Computed values

BaFe(PO4)(OH) in P212121 / HSE / calculated minimum direct band gap 4.20 eV